[r2SCAN+rVV10] hexagonal Cs6VAs4 (space group P63mc, no. 186): cesium 5p occupation number per atom = 5.9, barycentre of the filled part of the Cs 5p band referenced to the Fermi energy = -9.59 eV, vanadium 3d occupation number per atom = 3.8, barycentre of the filled part of the V 3d band referenced to the Fermi energy = -1.45 eV, arsenic 4s occupation number per atom = 1.8, barycentre of the filled part of the As 4s band referenced to the Fermi energy = -9.40 eV
[r2SCAN+rVV10] tetragonal CdSnAs2 (100)/cubic CdS (100) interface, coincidence cell 2 (remark: not checked against measurements): ΔEv (CdSnAs2 relative to CdS) = 0.89 eV, ΔEc (CdSnAs2 relative to CdS) = -0.62 eV
[r2SCAN] In5GaP5As (space group P3m1), +1% biaxial strain in the (11-20) plane: lattice parameter along the a axis = 4.172 Å, lattice parameter c = 20.56 Å, D_calc = 4.719 g/cm3, average distance from each atom to its closest neighbor = 2.524 Å, shortest bond length from As to its first coordination sphere = 2.597 Å, distance from As to its farthest first-shell neighbor = 2.648 Å
[r2SCAN+U] trigonal Li2MnO2 (space group P-3m1, no. 164): net spin moment = 0.00 μ_B/atom
[r2SCAN] cubic silver arsenate (Ag3AsO4) (space group P-43n, no. 218), +1% (001) biaxial strain: frequency of the lowest Γ-point optical mode (negative values denote imaginary frequencies) = -29.17 cm-1
[r2SCAN with HSE06 band edges] hexagonal rubidium magnesium fluoride, Ba on the Rb site (Ba_Rb), site multiplicity 2, Wyckoff letter b, coordinates 0, 0, 0.25 (remark: further charges may be stable): full width at half maximum of the emission band at 300 K for hole capture at charge 0 = 0.75 eV
[r2SCAN+U+rVV10] K3Mo2Br9 (space group P63/m): mean Mo spin magnetic moment including the spin polarization it induces = 3 μ_B
[r2SCAN and HSE06] trigonal BaRuSbO6 (space group P312, no. 149): max. thickness-shear k² = 2.3 %, highest e31,f under substrate clamping = 0.56 C m⁻², highest piezoelectric harvester figure of merit = 2.4 GPa
[r2SCAN+rVV10] monoclinic SrCaI4 (space group P2/m, no. 10): ΔEf = -1.89 eV atom⁻¹
[r2SCAN] tetragonal TaPt6Zn (space group P4/mmm, no. 123): tantalum 5d occupation number per atom = 3.8, barycentre of the filled part of the Ta 5d band referenced to the Fermi energy = -4.13 eV, platinum 5d occupation number per atom = 9.0, barycentre of the filled part of the Pt 5d band referenced to the Fermi energy = -3.70 eV, zinc 3d occupation number per atom = 10, barycentre of the filled part of the Zn 3d band referenced to the Fermi energy = -7.22 eV
[r2SCAN] tetragonal Rh2UO6 (space group P42/mnm, no. 136), temperature: 600 K: lattice heat conductivity = 9.7 W/(m·K), kL (no isotope scattering) = 9.7 W/(m·K), lattice thermal conductivity at a grain size of 100 nm = 6.9 W/(m·K), thermal diffusivity due to phonons = 3.0 mm²/s, isochoric heat capacity per unit volume = 3.24 MJ/(m³ K), heat-capacity-weighted relative anharmonic linewidth (% of phonon frequency) = 1.7
[r2SCAN] interstitial Li at the interface between SiO2 and Si(001), modelled as abrupt, 0.42 × 10¹⁴ atoms per square centimeter (remark: an idealized interface; this method failed its lab check): impurity energy at the interface relative to the Si interior = -1.24 eV
[r2SCAN] 2H-LiNbS2, temperature: 600 K: cubic anharmonic force as a percentage of the harmonic force at classical thermal displacements = 20, percent of heat-carrying phonon scattering due to four-phonon processes = 13, tunnelling contribution as a percentage of thermal conductivity = 4
[HSE06] rhodonite (CaMn4Si5O15), (1-11) surface plane, outermost layer O, subsurface Mn (out of MnSiO2), O (out of MnO), Mn (out of MnO), SiO2 (out of MnSiO2), O and O, from the bulk band edges: surface electron affinity = 1.77 eV
[r2SCAN] orthorhombic TaIrB3 (space group Cmcm, no. 63): interband imaginary permittivity ε″ at 3 eV = 17, interband imaginary permittivity ε″ at 5 eV = 9.4
[r2SCAN] m-zirconia, La–N defect pair (La_Zr–N_O) (remark: the host may rearrange around La_Zr–N_O(+6); La_Zr–N_O(+6) may not be converged; the host may rearrange around La_Zr–N_O(+5); La_Zr–N_O(+5) may not be converged): E(6+/5+) - E_VBM = -0.42 eV
[r2SCAN+rVV10] HgBe3Te4 (space group I-42m): net spin moment = 0.00 μ_B/atom
[r2SCAN] VCuGa (space group I4mm): G = 68.0 GPa, Young's modulus E = 175 GPa, Poisson coefficient = 0.28, D_calc = 7.67 g/cm3, bulk modulus (K) = 134 GPa, universal anisotropy index A^U = 1.2
[r2SCAN] rhombohedral Ba2PdZnAl6 (space group R-3m, no. 166): aluminum 3p occupation number per atom = 2.5, barycentre of the filled part of the Al 3p band referenced to the Fermi energy = -3.09 eV
[r2SCAN] cubic Na3TeF (space group Pm-3m, no. 221), +3.6% axial strain along [111] at fixed cross-section: elastic strain energy = 4.893 meV per atom, uniaxial stress (+ tensile, − compressive) = 2.064 GPa
[PBEsol] tetragonal ScAl4Sb5 (space group I-4, no. 82): mean high-frequency relative permittivity = 11.90, directionally averaged long-wavelength refractive index = 3.449
[r2SCAN+rVV10] film of trigonal Ta2C (0001) on tetragonal TlAlF4 (001): shortest film–substrate distance = 2.79 Å, interfacial dipole shift = 1.21 eV
[r2SCAN] hexagonal Ba2Zn2SnAs (space group P-6m2, no. 187): atomic volume = 29.4 Å^3/atom
[r2SCAN] tetragonal VMo2B2 (space group P4/mbm, no. 127): mean density of states in a window of roughly ±0.2 eV centred on EF = 0.458 states/eV per atom
[AM05] TaMoCN (space group R-3m) (remark: doubtful: it includes the strain energy of another functional's geometry): ΔEf = -0.58 eV atom⁻¹
[r2SCAN+rVV10] film of rhombohedral TlBiS2 (01-12) on hexagonal ZnS (10-10): interface separation energy = 0.59 J/m^2, shortest film–substrate distance = 2.29 Å, interfacial dipole shift = -0.46 eV
[HSE06] rhombohedral lanthanum aluminate (space group R-3c, no. 167), Si–Sr defect pair (Si_Al–Sr_La): spin magnetic moment in the +1 charge state = 1 μ_B, spin magnetic moment in the 0 charge state = 0 μ_B
[r2SCAN+rVV10] film of Cu (111) on Ta-terminated Ta2N (10−11): work of interfacial separation per unit area = 3.81 J/m^2, min(W_sep, 2γ_metal) = 3.71 J/m^2, θc = 0 °, metal–substrate distance = 1.70 Å
[r2SCAN] hexagonal RuNb4S8 (space group P63/mmc, no. 194): worst-axis ρ0λ = 58.2 ×10⁻¹⁶ Ω m²
[r2SCAN] Cs2HgPb (space group Cmcm): computed band gap Eg = 0.58 eV
[r2SCAN] MnZnB (space group Cmcm) (remark: With all its spins parallel, the crystal lies 111 meV per spin above this order in r2SCAN, which is far less than in the model. So its spins don't follow the model, and none of these values can be relied on): mean Mn spin magnetic moment including the spin polarization it induces = 2.95 μ_B
[r2SCAN] orthorhombic NaH2F3 (space group Pnma, no. 62): energy above the hull (EAH) = 0.0 meV per atom, cohesive energy Ec = 3.56 eV atom⁻¹, D_calc = 2.09 g/cm3